Computed values

| compound | space group | case | method | remark | result |
|---|---|---|---|---|---|
| CuGa2O(SeO3)3 | Pmna, #53 | - | r2SCAN+U | - | average Bader volume of Cu 9.7 Å3; average Bader volume of Ga 7.4 Å3; average Bader volume of Se 15.3 Å3; average Bader volume of O 14.0 Å3 |
| HgCd2Se3 | Cc, #9 | - | r2SCAN+rVV10 | - | incompressibility 54 GPa |
| LiTaO2 | P63/mmc | (0001) surface, ending in half a plane of Li over O, from the bulk band edges | DFT (r2SCAN) | The ionisation energy lies outside the usual range, so it may be wrong | surface ionisation energy 1.27 eV |
| Sc2InSe | R3m, #160 | - | DFT (r2SCAN) | - | reflectivity at 450 nm 41 %; reflectivity at 550 nm 49 %; reflectivity at 633 nm 51 %; reflectivity at 650 nm 51 % |